The (Mg_Al + N_O) complex in theta-Al2O3 was studied in HSE06 (remark: Mg_Al–N_O(+3) has rearranged away from the named sites; the host may rearrange around Mg_Al–N_O(+3)), where its trap level Et − Ev (3+/2+) equals 0.39 eV and its trap depth Ec − Et (3+/2+) equals 6.18 eV.

The (C_O + Ti_Zr) complex in monoclinic ZrO2 was studied in HSE06, where its trap level Et − Ev (4+/2+) equals 2.54 eV, its trap depth Ec − Et (4+/2+) equals 2.67 eV, its trap level Et − Ev (2+/2-) equals 3.20 eV and its trap depth Ec − Et (2+/2-) equals 2.01 eV.

The point defect V_Cd in Cd3ZnTe4 (P-43m, #215) was studied in HSE06, where its trap level Et − Ev (2+/0) equals 0.14 eV, its trap depth Ec − Et (2+/0) equals 1.57 eV, its trap level Et − Ev (0/2-) equals 0.55 eV and its trap depth Ec − Et (0/2-) equals 1.16 eV.

Within r2SCAN with HSE06 band edges, the point defect V_Ru in BiRuSe (P21/c, #14) (remark: further charges may be stable) is found to have a trap level Et − Ev (+/0) of 0.49 eV, a trap depth Ec − Et (+/0) of 0.45 eV, a trap level Et − Ev (0/-) of 0.60 eV, a trap depth Ec − Et (0/-) of 0.34 eV, a trap level Et − Ev (-/2-) of 0.70 eV and a trap depth Ec − Et (-/2-) of 0.24 eV.

The point defect O_P in Sr3Al2P4 (C2/c, #15) (8f site at (0.16, 0.08, 0.58)) was studied in HSE06 (remark: further charges may be stable), where its trap level Et − Ev (+/-) equals 1.74 eV and its trap depth Ec − Et (+/-) equals 0.24 eV.

V on Ge's site in Ge3SeS2 (P21/m) (site 2e at 0.26 0.25 0.49) was studied in r2SCAN+rVV10 with HSE06 band edges (remark: further charges may be stable), where its trap level Et − Ev (0/2-) equals 0.62 eV and its trap depth Ec − Et (0/2-) equals 0.27 eV.

La on Ca's site in Ca2Pt3O8 (R-3m) was studied in HSE06 (remark: further charges may be stable), where its trap level Et − Ev (+/0) equals 2.02 eV and its trap depth Ec − Et (+/0) equals 0.89 eV.